DFT results

1. copper tin gallium oxide CuSn2GaO4 in C2/m: r2SCAN+D3(BJ)-ATM volume of the unit cell 220.8 Å³, number of formula units Z 2
2. hafnium ruthenium boride HfRu3B in Pm-3m: PBEsol unit-cell volume 67.49 Å³, number of formula units Z 1
3. Ta-Os-In compound TaOs2In in Fm-3m: PBEsol unit cell volume (Z = 4) 255.5 Å³
4. anti-Ruddlesden–Popper As2Ca4O in I4/mmm: PET-OMat-S (machine-learned potential) unit cell volume 322.8 Å³, number of atoms in the cell 14